Calculated properties

crystal & symmetry & theory & result \\
\hline
CeSc$_{3}$Ru$_{3}$ & R3m, no. 160 & DFT-r2SCAN & cell volume V (hexagonal axes, 21 atoms) 398.6 Å³; volume per atom 18.98 Å³ \\
FeB-type manganese monoboride & - & HSE06+D3 & cell volume V 71.28 Å³; number of formula units Z 4 \\
barium triselenide (BaSe$_{3}$) & P$\bar{4}$2$_{1}$m, no. 113 & DFT-PBEsol & cell volume V 215.5 Å³; number of formula units Z 2 \\
ZB gallium arsenide & - & SCAN & cell volume V 181.3 Å³; number of formula units Z 4 \\
Pt$_{3}$Hg$_{2}$Se$_{2}$ & R$\bar{3}$m, no. 166 & DFT-r2SCAN & cell volume V (hexagonal axes, Z = 3) 427.8 Å³ \\
Cs2MgGeCl6 & Fm-3m & HSE12 & cell volume V (Z = 4) 1125 Å³; volume per atom 28.12 Å³ \\
BaHfWN4 & P21/m & DFT-PBEsol & cell volume V (14 atoms) 230.9 Å³ \\
Li$_{2}$PbGeTeS$_{2}$Se & Cm, no. 8 & DFT-HSE06 & cell volume V 379.5 Å³; number of formula units Z 2; volume per atom 23.72 Å³ \\
LuPtAu$_{2}$ & Pmmn, no. 59 & DFT-r2SCAN & cell volume V 145.9 Å³; number of atoms in the cell 8 \\
Mn3CSb & R-3m & DFT-r2SCAN & cell volume V (hexagonal axes, Z = 3) 208.0 Å³ \\
tetragonal SrZrO3 & I4/mcm & DFT-PBEsol & cell volume V 274.9 Å³; number of formula units Z 4 \\
selenium (Se) & Pm$\bar{3}$m, no. 221 & vdW-DF3-opt1 & cell volume V (1 atom) 21.82 Å³ \\
Hf$_{3}$Rh & Cmcm, no. 63 & r²SCAN+SOC & cell volume V (16 atoms) 316.4 Å³ \\
KSnH$_{3}$ & Pm$\bar{3}$m, no. 221 & DFT (LDA) & cell volume V 73.04 Å³; number of formula units Z 1; volume per atom 14.61 Å³ \\
Th$_{4}$AlP$_{3}$ & Pm$\bar{3}$m, no. 221 & DFT-r2SCAN & cell volume V 210.4 Å³; number of formula units Z 1; volume per atom 26.30 Å³ \\
SrLaAu$_{2}$P$_{2}$ & P$\bar{3}$m1, no. 164 & vdW-DF-cx & cell volume V (6 atoms) 135.5 Å³; volume per atom 22.58 Å³ \\
NbNi$_{2}$ & Immm, no. 71 & r²SCAN+rVV10 & cell volume V 76.32 Å³; number of formula units Z 2; volume per atom 12.72 Å³ \\
scheelite-type ScVO4 & I41/a & DFT-r2SCAN & cell volume V 249.8 Å³; number of formula units Z 4 \\
Fe$_{4}$ZnN & C2/c, no. 15 & DFT-r2SCAN & cell volume V (Z = 4) 267.8 Å³ \\
Rh$_{6}$B$_{2}$Sn$_{5}$ & P$\bar{6}$2m, no. 189 & SevenNet-l3i5 (machine-learned potential) & cell volume V 217.6 Å³; number of formula units Z 1 \\
Ba$_{2}$AuO$_{2}$Cl & R$\bar{3}$m, no. 166 & DFT-PBEsol & cell volume V (hexagonal axes) 453.1 Å³; number of atoms in the cell 18 \\
Co$_{8}$Al$_{3}$C & P422, no. 89 & BEEF-vdW & cell volume V (12 atoms) 137.7 Å³ \\
C7H11NO5 & P-1 & rVV10 & cell volume V (48 atoms) 417.6 Å³ \\
K$_{2}$MgGeSe$_{3}$S & Cm, no. 8 & vdW-DF2 & cell volume V 458.4 Å³; number of atoms in the cell 16 \\